At the r²SCAN+rVV10 level, Cs2Ba25Ti2O28 [I4mm] (remark: the magnetic order is undecided) shows a magnetic moment of 1.14 μB per formula unit.
According to r²SCAN, LiZnP [R3m] has a magnetic moment of 0.00 μB per formula unit.
According to PBEsol, Mn2NiPd [P4/mmm] has a magnetic moment of 0.00 μB per formula unit.
According to PBE+D3(BJ), Nb2Re2S5Se3 [P3m1] has a magnetic moment of 0.38 μB per formula unit.
At the MVS level, CoC2N2S2 [C2/m] (remark: other calculations of this phase find no net moment) shows a net moment of 3.00 μB per formula unit.
At the r²SCAN level, CoGeAs [P21/c] (remark: the magnetic order is undecided) shows a total spin moment of 0.00 μB/formula unit.
At the PBEsol level, Ca2NiN2 [I4/mmm] (remark: doubtful: it relaxed to a cell whose proportions differ from the given one's by over 8%) shows a total magnetic moment of 0.00 μB per formula unit.
At the HSE06 level, Be2SnSiP4 [I-4] shows a magnetic moment per formula unit of 0.00 μB.
At the r²SCAN level, LaBS3 [Pna21] shows a total magnetic moment of 0.00 μB/formula unit.
According to PBEsol, CaAuZn2P2 [P63/mmc] has a magnetic moment per formula unit of 0.00 μB.
According to r²SCAN+rVV10, Ti3AuSb5 [P-1] (remark: the magnetic order is undecided) has a total magnetic moment of 0.26 μB per formula unit.
At the r²SCAN+D4 level, (C4H4N2)(I2) [P-1] shows a net magnetic moment of 0.00 μB/formula unit.
At the r²SCAN+rVV10 level, Cs2Hg2UCl6 [C2/m] shows a net magnetic moment of 2.00 μB per formula unit.
According to r²SCAN, Mn3S2Te [P3m1] (remark: not the ground state) has a net magnetic moment per formula unit of 14.91 μB.
At the r²SCAN+rVV10 level, Rb2K2O(O2) [Pmmm] shows a magnetic moment of 0.00 μB per formula unit.
According to r²SCAN+rVV10, NaGeBr3 [Cc] has a total spin moment of 0.00 μB/formula unit.
At the PBEsol level, V6CSb2Te2 [R-3m] shows a net moment of 0.00 μB per formula unit.
According to r²SCAN+rVV10, LuPdZn [Pnma] has a magnetic moment of 0.00 μB/formula unit.
At the r²SCAN level, NaWN2 [P63/mmc] shows a net magnetic moment per formula unit of 0.00 μB.
According to r²SCAN+rVV10, NaRuRhP2 [I-4m2] has a net magnetic moment per formula unit of 0.00 μB.
According to r²SCAN, TiMo2Al [Fm-3m] (remark: the magnetic order is undecided) has a net magnetic moment per formula unit of 0.93 μB.
At the r²SCAN level, LiIn2 [P-3m1] shows a magnetic moment of 0.00 μB per formula unit.
At the rev-vdW-DF2+SOC level, ScPtCoIn [F-43m] (remark: other calculations of this phase find no net moment) shows a total spin moment of 1.07 μB per formula unit.
According to r²SCAN, UO3 (uranium(VI) oxide) [P4/mbm] has a net moment of 0.00 μB/formula unit.
At the HSE06+D3 level, HgIn2SiAs4 [I-42m] shows a total magnetic moment per formula unit of 0.00 μB.
According to r²SCAN, Pb2HgF6 [Immm] has a magnetic moment per formula unit of 0.00 μB.
At the r²SCAN level, Th2NiCu [Fm-3m] shows a net magnetic moment per formula unit of 0.00 μB.
According to rev-vdW-DF2, HgGaCl4 [P-1] has a net magnetic moment per formula unit of 0.00 μB.
At the LDA level, UGa2 [P6/mmm] (remark: doubtful: the cell's symmetry or starting geometry may have kept it from a lower structure; other calculations of this phase find no net moment) shows a magnetic moment of 1.65 μB per formula unit.
At the r²SCAN level, K3RhBr6 [P21/c] shows a total spin moment of 0.00 μB per formula unit.
At the r²SCAN level, ScZrW2MoC5 [P63mc] shows a total spin moment per formula unit of 0.00 μB.
At the r²SCAN level, GeP2 (germanium diphosphide) [Pa-3] shows a net moment per formula unit of 0.00 μB.